Calculated properties

crystal & symmetry & theory & remark & result \\
\hline
Zr₂₃TaN₁₂ (zirconium tantalum nitride) & Pmm2 & r2SCAN & - & cell volume 576.0 Å³; number of atoms in the cell 36 \\
CsLuGaF₇ (cesium lutetium gallium fluoride) & Amm2 & r2SCAN & - & cell volume 300.1 Å³; number of atoms in the cell 20; volume per atom 15.00 Å³ \\
orthorhombic calcium zirconium trioxide & Pnma & r2SCAN & - & cell volume 257.8 Å³; number of atoms in the cell 20 \\
AgGd₃O₆ (silver gadolinium oxide) & P-1 & r2SCAN+rVV10 & - & cell volume (10 atoms) 138.8 Å³ \\
ordered K₀.₂₅Na₀.₇₅F & Pm-3m & PBEsol & - & cell volume 115.8 Å³; number of atoms in the cell 8 \\
MgNb₂Ni₃ intermetallic & P4/mmm & PBEsol & - & cell volume 82.26 Å³; number of atoms in the cell 6 \\
YCo₅ intermetallic & P6/mmm & AM05 & - & cell volume (Z = 1) 78.42 Å³ \\
W₂Si₂CN₄ & P6₃/mmc & PBE & - & cell volume (18 atoms) 202.5 Å³ \\
NiHfS₃ (nickel hafnium sulfide) & C2/m & r2SCAN+rVV10 & - & cell volume (Z = 4) 402.0 Å³ \\
Mn₃FeNi₂Al₆ intermetallic & Cmmm & MACE-MPA-0 (machine-learned potential) & - & cell volume (Z = 2) 301.2 Å³; volume per atom 12.55 Å³ \\
Mg₁₁Zn₄InS₁₆ (magnesium zinc indium sulfide) & I4/mmm & r2SCAN & - & cell volume (Z = 2) 1123 Å³ \\
Sn₃CdS₂Se₂ & R-3m & PBEsol & - & cell volume (hexagonal axes, Z = 3) 576.6 Å³ \\
Ti3TeO5 & P31m & LDA+U & - & cell volume 145.1 Å³; number of formula units Z 1 \\
beryllium peroxide & Pa-3 & SevenNet-0 (machine-learned potential) & - & cell volume (12 atoms) 85.36 Å³ \\
LaAg4 & I4/mmm & HSE12 & - & cell volume 223.9 Å³; number of formula units Z 2; volume per atom 22.39 Å³ \\
CuGeAsS & Pmm2 & r2SCAN & - & cell volume (4 atoms) 81.12 Å³ \\
Hf₅Ni intermetallic & P4/mmm & MACE-MPA-0 (machine-learned potential) & - & cell volume (6 atoms) 121.0 Å³; volume per atom 20.16 Å³ \\
Hf₂Pb₂B (hafnium lead boride) & P-3m1 & r2SCAN & - & cell volume 109.1 Å³; number of formula units Z 1; volume per atom 21.83 Å³ \\
YRh₂Si₂ (yttrium rhodium silicide) & I4/mmm & r2SCAN & - & cell volume 162.5 Å³; number of formula units Z 2 \\
Ag₂BiScSe₄ (silver bismuth scandium selenide) & Amm2 & PBEsol & - & cell volume (Z = 2) 426.2 Å³; volume per atom 26.64 Å³ \\
Sr₂Pt₄Zn₃Sb (strontium platinum zinc antimonide) & P-4m2 & r2SCAN & - & cell volume 203.1 Å³; number of formula units Z 1 \\
Sr₂TiSnO₆ (strontium titanium tin oxide) & I4/m & PBEsol & - & cell volume (20 atoms) 249.4 Å³; volume per atom 12.47 Å³ \\
RbPdF₆ (rubidium palladium fluoride) & R-3m & PBEsol & - & cell volume (hexagonal axes, Z = 3) 387.6 Å³; volume per atom 16.15 Å³ \\
Cu₂AlGaO₄ (copper aluminum gallium oxide) & P2/m & SevenNet-l3i5 (machine-learned potential) & - & cell volume 86.09 Å³; number of atoms in the cell 8 \\
Ti₃C₂N & P-3m1 & HSEsol+SOC & - & cell volume (Z = 1) 57.42 Å³ \\
ZrNbGe₂Sb₂ & P4mm & r2SCAN & - & cell volume (Z = 1) 120.8 Å³; volume per atom 20.13 Å³ \\
rock-salt KBr & Fm-3m & PBE & - & cell volume 301.7 Å³; number of formula units Z 4 \\
wurtzite AlAs & P63mc & PBE & - & cell volume (Z = 2) 94.24 Å³ \\
Ba₂FeMoSe₆ (barium iron molybdenum selenide) & I4/m & PBEsol & doubtful & cell volume 491.2 Å³; number of formula units Z 2 \\
Ag & Im-3m & PBEsol & - & cell volume (2 atoms) 33.51 Å³ \\
Ga₂Si₂O₇ & P-1 & r2SCAN & - & cell volume (11 atoms) 120.9 Å³; volume per atom 10.99 Å³ \\
Sc₂SnN₃ (scandium tin nitride) & P-3m1 & PBEsol & - & cell volume (6 atoms) 69.05 Å³; volume per atom 11.51 Å³ \\